First-principles data

Compound & Space group & Case & Functional & Result \\
\hline
O$_6$PbV$_2$ & P$\bar{3}$ & temperature: 300 & Boltzmann equation in PBEsol & isotropic average of κ$_{ph}$ at T = 300 K from the Peierls-Boltzmann equation at the PBEsol level 2.97 W/(m K) \\
LaSeBr & Pnma & temperature: 300 & Boltzmann equation in PBEsol & isotropic average of κ$_{ph}$ at T = 300 K from the Peierls-Boltzmann equation at the PBEsol level 0.58 W/(m K) \\
Mg4HgO5 & R-3m & temperature: 300 & Boltzmann equation in PBEsol & isotropic average of κ$_{ph}$ at T = 300 K from the Peierls-Boltzmann equation at the PBEsol level 14.80 W/(m K); smallest principal value of the PBEsol BTE lattice thermal conductivity tensor at 300 K 6.65 W/(m K); PBEsol-BTE phonon thermal conductivity anisotropy factor (maximum/minimum) at T = 300 K 2.84; PBEsol-BTE average phonon linewidth normalized by frequency at 300 K 1.2 %; interband tunnelling share of κ$_{lat}$ at 300 K (Boltzmann equation, PBEsol functional) 3 % \\
FrUTaO6 & P21 & temperature: 300 & Boltzmann equation in PBEsol & isotropic average of κ$_{ph}$ at T = 300 K from the Peierls-Boltzmann equation at the PBEsol level 1.20 W/(m K); smallest principal value of the PBEsol BTE lattice thermal conductivity tensor at 300 K 1.09 W/(m K); PBEsol-BTE phonon thermal conductivity anisotropy factor (maximum/minimum) at T = 300 K 1.16; PBEsol-BTE average phonon linewidth normalized by frequency at 300 K 5.4 %; interband tunnelling share of κ$_{lat}$ at 300 K (Boltzmann equation, PBEsol functional) 48 % \\